DFT results

| crystal | symmetry | case | functional | electronic heat capacity coefficient [mJ/(mol K²)] |
|---|---|---|---|---|
| Hf4TiN5 | I4/m | (110) surface, 10.0 Å film | PBEsol+DMFT | 8.96 |
| CdRhBr6 | R-3, No. 148 | - | PBEsol+DMFT | 23.512 |